Simulation summary

Compound & Space group & System & Method & min. optical phonon freq. at Γ (imag. as negative) [1/cm] \\
\hline
Mg3Te2Se & Immm, No. 71 & - & SevenNet-l3i5 (machine-learned potential) & 22.11 \\
YPd2Al3 & P6/mmm, No. 191 & +3% biaxial (10-10) strain at constant perpendicular cell length & PET-OMat-S (machine-learned potential) & 94.95 \\